Calculated properties

Zr10In3Sb3 in #189 was studied in r²SCAN, where its free-carrier plasma frequency equals 2.24 eV, its RMS Fermi velocity equals 3.12 ×10⁵ m/s, its bulk resistivity × electron mean free path equals 33.0 ×10⁻¹⁶ Ω m², its smallest principal plasma frequency equals 1.86 eV, its ωp,max equals 2.85 eV and its product of bulk resistivity and mean free path (ρ0λ) along the optimal axis equals 22.4 ×10⁻¹⁶ Ω m².
Ca3In2Sn4 in #12 was studied in r²SCAN, where its free-carrier plasma frequency equals 2.21 eV, its RMS Fermi velocity equals 5.67 ×10⁵ m/s, its bulk resistivity × electron mean free path equals 61.4 ×10⁻¹⁶ Ω m², its smallest principal plasma frequency equals 1.11 eV, its ωp,max equals 3.08 eV and its product of bulk resistivity and mean free path (ρ0λ) along the optimal axis equals 35.4 ×10⁻¹⁶ Ω m².
Within r²SCAN, Cu5Zn in #65 is found to have a free-carrier plasma frequency of 8.83 eV, an RMS Fermi velocity of 11.2 ×10⁵ m/s, a bulk resistivity × electron mean free path of 7.21 ×10⁻¹⁶ Ω m², a smallest principal plasma frequency of 8.73 eV, an ωp,max of 9.02 eV and a product of bulk resistivity and mean free path (ρ0λ) along the optimal axis of 6.91 ×10⁻¹⁶ Ω m².
Within r²SCAN, ScZr6Zn2 in C2/m is found to have a free-carrier plasma frequency of 2.65 eV, an RMS Fermi velocity of 2.63 ×10⁵ m/s, a bulk resistivity × electron mean free path of 20.2 ×10⁻¹⁶ Ω m², a smallest principal plasma frequency of 2.17 eV, an ωp,max of 3.21 eV and a product of bulk resistivity and mean free path (ρ0λ) along the optimal axis of 15.3 ×10⁻¹⁶ Ω m².
Within r²SCAN, ScNi4Rh in #216 is found to have a free-carrier plasma frequency of 3.19 eV, an RMS Fermi velocity of 2.23 ×10⁵ m/s, a bulk resistivity × electron mean free path of 12.6 ×10⁻¹⁶ Ω m² and a spin polarization of the current of 10 %.
Ba6PSe2Br3 in #12 was studied in r²SCAN+rVV10, where its free-carrier plasma frequency equals 3.16 eV, its RMS Fermi velocity equals 6.40 ×10⁵ m/s, its bulk resistivity × electron mean free path equals 32.3 ×10⁻¹⁶ Ω m², its smallest principal plasma frequency equals 2.93 eV, its ωp,max equals 3.31 eV and its product of bulk resistivity and mean free path (ρ0λ) along the optimal axis equals 30.1 ×10⁻¹⁶ Ω m².
Within r²SCAN, Sc6Ni2Au in #71 is found to have a free-carrier plasma frequency of 1.62 eV, an RMS Fermi velocity of 1.35 ×10⁵ m/s, a bulk resistivity × electron mean free path of 29.3 ×10⁻¹⁶ Ω m², a smallest principal plasma frequency of 1.46 eV, an ωp,max of 1.84 eV and a product of bulk resistivity and mean free path (ρ0λ) along the optimal axis of 25.6 ×10⁻¹⁶ Ω m².
Within r²SCAN, Au2Sb in C2/m is found to have a free-carrier plasma frequency of 5.59 eV, an RMS Fermi velocity of 8.51 ×10⁵ m/s, a bulk resistivity × electron mean free path of 14.1 ×10⁻¹⁶ Ω m², a smallest principal plasma frequency of 4.71 eV, an ωp,max of 6.04 eV and a product of bulk resistivity and mean free path (ρ0λ) along the optimal axis of 12.4 ×10⁻¹⁶ Ω m².